| Crystal | Symmetry | Functional | Remark | Result |
|---|---|---|---|---|
| W3TaN4 | Pm | PET-MAD-S 1.6 (machine-learned potential) | - | unit-cell volume 96.88 Å³; number of formula units Z 1 |
| YAlN2 | Pna21 | r2SCAN | - | unit cell volume 219.3 Å³; number of atoms in the cell 16 |
| TaPt2Al5 | Fmmm | HSE06 | - | unit cell volume 490.3 Å³; number of atoms in the cell 32 |
| Sr4Rh3 | I-43d | r2SCAN | - | unit-cell volume 752.9 Å³; number of formula units Z 4 |
| USeO5 | P21/m | rVV10 | - | volume of the unit cell 214.3 Å³; number of atoms in the cell 14 |
| cubic BaSnO3 | Pm-3m | MACE-MPA-0 (machine-learned potential) | - | unit-cell volume (5 atoms) 73.25 Å³ |
| Zn3Sb2P4 | P21/c | r2SCAN+rVV10 | - | unit-cell volume (72 atoms) 1644 Å³; volume per atom 22.83 Å³ |
| USn | P63/mmc | r2SCAN | doubtful: it relaxed to a cell whose proportions differ from the given one's by over 8% | conventional cell volume 125.2 Å³; number of formula units Z 2; volume per atom 31.30 Å³ |
| ZrPdAuZn | F-43m | r2SCAN | - | unit cell volume 272.8 Å³; number of formula units Z 4 |
| K2Zn2PAs | P-6m2 | vdW-DF3-opt1 | - | unit cell volume (6 atoms) 146.3 Å³ |
| TiTa | Cmmm | PET-MAD-S 1.6 (machine-learned potential) | doubtful: it relaxed to a cell whose proportions differ from the given one's by over 8% | volume of the conventional unit cell 70.56 Å³; number of formula units Z 2 |
| BaAgCuPb2 | P4/nmm | r2SCAN | - | unit cell volume (10 atoms) 267.4 Å³ |
| AlCu | P63/mmc | PBE | - | unit-cell volume 54.96 Å³; number of atoms in the cell 4; volume per atom 13.74 Å³ |
| BiSc2SbO6 | R3 | r2SCAN | - | unit cell volume (hexagonal axes, Z = 3) 438.3 Å³ |
| TiPtAl2 | P4/mmm | r2SCAN | - | volume of the conventional unit cell (4 atoms) 60.02 Å³ |
| Rb2InBiCl6 | Fm-3m | LDA | - | conventional cell volume (Z = 4) 1313 Å³ |
| NbV2C | Cmcm | r2SCAN | - | unit cell volume 189.4 Å³; number of atoms in the cell 16 |
| Na2Sb2Se3S | Pm | HSE06 | - | unit cell volume 201.2 Å³; number of formula units Z 1; volume per atom 25.15 Å³ |
| MgZnO2 | P3m1 | r2SCAN+D4 | - | unit-cell volume 113.1 Å³; number of formula units Z 3 |
| Ba2HfMoO6 | Fm-3m | rMS-RPBEl | - | unit cell volume (40 atoms) 561.6 Å³; volume per atom 14.04 Å³ |
| BaCuInSi2 | I-4m2 | PET-OMat-S (machine-learned potential) | - | volume of the conventional unit cell (10 atoms) 220.7 Å³ |
| AlGeS3 | R-3 | optB86b-vdW | - | unit cell volume (hexagonal axes) 596.7 Å³; number of atoms in the cell 30 |
| χ-Fe5C2 | - | MACE-MPA-0 (machine-learned potential) | - | conventional cell volume 258.7 Å³; number of atoms in the cell 28 |
| CsMo6Se7 | R-3 | r2SCAN | - | volume of the unit cell (hexagonal axes, Z = 6) 2063 Å³; volume per atom 24.56 Å³ |